DFT results

Formula  Space group  System  Method  Remark  Result
SrAu2GeS4  I222  -  r2SCAN and r2SCAN+rVV10  -  largest Pockels coefficient 3.98 pm/V; largest n3r 57.0 pm/V; largest n3r over the permittivity along the field 4.20 pm/V
Tb<sub>2</sub>O<sub>7</sub>Se<sub>2</sub>  P4<sub>2</sub>/ncm  -  r²SCAN  4f levels left out  theoretical band gap 3.7 eV
PdCa<sub>3</sub>Ba  -  (10-10)-oriented film, around 14 Å in thickness, indices relative to the ordered structure's axes, outermost Ba exchanged for La  GGA-PBEsol  -  mean distance to the nearest neighbour 3.007 Å; height between the outermost atoms 10.91 Å; distance from a replaced site to the nearest atom of the rest of the film 3.581 Å
HgCs<sub>2</sub>Cl  Cmcm  -  HSE  -  theoretical band gap 0.0 eV
Zn<sub>5</sub>Rh<sub>3</sub>  Cmmm  -  r²SCAN  -  formation energy -0.4 eV per atom
NpLiNa<sub>2</sub>S<sub>4</sub>  P2/m  -  r2SCAN shifted to the HSE06 gap  -  theoretical onset above band gap 0.22 eV; onset of direct absorption at 10 per μm 2.09 eV; efficiency of an ideal solar cell 0.5 μm thick by direct absorption 21.6 %
WCl<sub>3</sub>  P1  temp. 300 K  r2SCAN+U+rVV10  -  lattice thermal conductivity 0.91 W/(m K); isotopically pure lattice thermal conductivity 0.93 W/(m K); lattice thermal conductivity in 100 nm grains 0.69 W/(m K); lattice thermal diffusivity 0.56 mm²/s; isochoric heat capacity 1.63 MJ/(m³ K); heat capacity weighted anharmonic linewidth percent of frequency 1.3
Zn<sub>8</sub>Y<sub>3</sub>Ca  R3m  -  PET-OMAD-S (machine-learned potential)  -  elastic constant C44 33.59 GPa; Poisson's ratio (Hill average) 0.272; longitudinal speed of sound in a polycrystal 4.250 km/s; transverse speed of sound in a polycrystal 2.380 km/s; elastic Debye temperature 298.7 K